First-principles data

Al3CuK2F12 in No. 166 | DFT (r2SCAN) | energy above hull: 64 meV/atom | cohesive energy: 4.88 eV/atom | density: 3.15 g/cm³
ThB2O5 in No. 15 | DFT (r2SCAN) | energy above hull: 8 meV/atom | cohesive energy: 7.24 eV/atom | density: 5.45 g/cm³ | formation energy with spin-orbit coupling: -3.179 eV/atom; vs expt.: ThB2O5 (monoclinic, C2/m): density 5.502 g/cm³ (calculated from lattice constants, X-ray)
PuAuBi2O8 in No. 2 | DFT (r2SCAN) | energy above hull: 35 meV/atom | cohesive energy: 4.29 eV/atom | density: 9.22 g/cm³ | formation energy with spin-orbit coupling: -1.434 eV/atom
C10H8Br2Cl2CuN2 in No. 14 | r²SCAN+rVV10 | energy above hull: 289 meV/atom | cohesive energy: 4.70 eV/atom | density: 2.33 g/cm³
Sn4Ca4Sr3 in No. 71 | DFT (r2SCAN) | energy above hull: 64 meV/atom | cohesive energy: 3.17 eV/atom | density: 3.91 g/cm³ | formation energy with spin-orbit coupling: -0.735 eV/atom
Ba3AlGe2 in Pnma | DFT (r2SCAN) | energy above hull: 47 meV/atom | cohesive energy: 3.48 eV/atom | density: 4.66 g/cm³
Na3BiO(OH)4·2H2O in No. 2 | r²SCAN+rVV10 | energy above hull: 0.0 meV/atom | cohesive energy: 3.68 eV/atom | density: 3.66 g/cm³ | formation energy with spin-orbit coupling: -1.311 eV/atom
AlNa2Br5 in No. 63 | r²SCAN+rVV10 | energy above hull: 122 meV/atom | cohesive energy: 3.10 eV/atom | density: 3.28 g/cm³
PdAgLi2F6 in No. 1 | DFT (r2SCAN) | energy above hull: 47 meV/atom | cohesive energy: 3.62 eV/atom | density: 4.64 g/cm³
FeNa5Cl8 in No. 65 | r²SCAN+U+rVV10 | energy above hull: 9 meV/atom | density: 2.26 g/cm³
borazane in No. 31 | r²SCAN+rVV10 | energy above hull: 48 meV/atom | cohesive energy: 3.45 eV/atom | density: 0.84 g/cm³; vs expt.: density 0.7799 g/cm³ (orthorhombic (low-temperature), 200 K, from measured cell)
Fe2Rb3H9 in No. 194 | DFT (r2SCAN) | energy above hull: 0.0 meV/atom | cohesive energy: 2.46 eV/atom | density: 2.93 g/cm³
Rb4CuAuP2 in C2/m | r²SCAN+rVV10 | energy above hull: 0.0 meV/atom | cohesive energy: 2.78 eV/atom | density: 4.73 g/cm³ | formation energy with spin-orbit coupling: -0.480 eV/atom
C3H5F6FeN4O3P in No. 2 | r²SCAN+rVV10 | energy above hull: 424 meV/atom | cohesive energy: 4.31 eV/atom | density: 2.17 g/cm³
C8H13ClN4O3 in No. 5 | r²SCAN+rVV10 | energy above hull: 147 meV/atom | cohesive energy: 4.59 eV/atom | density: 1.60 g/cm³
InTl2LiF6 in No. 225 | DFT (r2SCAN) | energy above hull: 0.0 meV/atom | cohesive energy: 3.90 eV/atom | density: 7.24 g/cm³ | formation energy with spin-orbit coupling: -2.520 eV/atom
AgScUSe4 in Imma | r²SCAN+rVV10 | energy above hull: 17 meV/atom | cohesive energy: 4.83 eV/atom | density: 6.28 g/cm³ | formation energy with spin-orbit coupling: -1.369 eV/atom
Ag2YSbS4 in No. 10 | DFT (r2SCAN) | energy above hull: 53 meV/atom | cohesive energy: 3.89 eV/atom | density: 5.39 g/cm³ | formation energy with spin-orbit coupling: -0.856 eV/atom
MoW2Se6 in No. 187 | r²SCAN+rVV10 | energy above hull: 11 meV/atom | cohesive energy: 4.99 eV/atom | density: 8.13 g/cm³ | formation energy with spin-orbit coupling: -0.635 eV/atom
Ca6N3HI2 in P-3m1 | DFT (r2SCAN) | energy above hull: 18 meV/atom | cohesive energy: 3.86 eV/atom | density: 3.63 g/cm³ | formation energy with spin-orbit coupling: -1.213 eV/atom
PuBaNaCl6 in No. 163 | r²SCAN+rVV10 | energy above hull: 73 meV/atom | cohesive energy: 4.19 eV/atom | density: 3.63 g/cm³ | formation energy with spin-orbit coupling: -2.520 eV/atom
C11H14OS in P-1 | r²SCAN+rVV10 | energy above hull: 120 meV/atom | cohesive energy: 4.71 eV/atom | density: 1.32 g/cm³
CdYCaNaF8 in No. 119 | DFT (r2SCAN) | energy above hull: 16 meV/atom | cohesive energy: 4.96 eV/atom | density: 4.38 g/cm³
H-lanthanum borate in No. 11 | DFT (r2SCAN) | energy above hull: 16 meV/atom | cohesive energy: 7.06 eV/atom | density: 5.11 g/cm³; vs expt.: density 5.12 g/cm³ (high-temperature monoclinic, X-ray density)
TlGeClF6 in No. 1 | DFT (r2SCAN) | energy above hull: 33 meV/atom | cohesive energy: 3.52 eV/atom | density: 5.37 g/cm³ | formation energy with spin-orbit coupling: -2.118 eV/atom
clinoatacamite tribasic copper chloride | DFT (r2SCAN) | energy above hull: 0.0 meV/atom | cohesive energy: 3.65 eV/atom | density: 3.76 g/cm³; vs expt.: Cu2(OH)3Cl (atacamite, Pnma): density 3.76 g/cm³
PdCuTlF5 in No. 74 | r²SCAN+U | energy above hull: 19 meV/atom | density: 6.29 g/cm³ | formation energy with spin-orbit coupling: -1.718 eV/atom
NASICON-type NaSn2P3O12 in No. 148 | DFT (r2SCAN) | energy above hull: 0.0 meV/atom | cohesive energy: 5.15 eV/atom | density: 3.80 g/cm³ | formation energy with spin-orbit coupling: -2.266 eV/atom
HgCuLi2F8 in No. 12 | DFT (r2SCAN) | energy above hull: 53 meV/atom | cohesive energy: 3.22 eV/atom | density: 5.07 g/cm³ | formation energy with spin-orbit coupling: -2.014 eV/atom
C8H8ClNO6 in No. 2 | r²SCAN+rVV10 | energy above hull: 529 meV/atom | cohesive energy: 4.58 eV/atom | density: 1.79 g/cm³
MnLiFr2H6 in No. 164 | DFT (r2SCAN) | energy above hull: 0.0 meV/atom | density: 4.98 g/cm³ | formation energy with spin-orbit coupling: -0.269 eV/atom
NpAcBa2O6 in No. 14 | r²SCAN+U | energy above hull: 7 meV/atom | density: 7.65 g/cm³